Ca5Se4S [Immm], (105) surface, ending in Ca5Se4S over Ca5Se4S, from the bulk band edges | r²SCAN+rVV10 | surface electron affinity (EA): 2.48 eV
orthorhombic Co<sub>2</sub>Pd<sub>2</sub>Te (cobalt palladium telluride) [No. 43] | DFT (PBEsol) | maximum local magnetic moment: 1.53 μB | magnetic polarization J: 0.53 T | absolute spin polarisation at the Fermi level: 71 % | lowest energy among non-FM spin configurations, referenced to FM: 30 meV per magnetic atom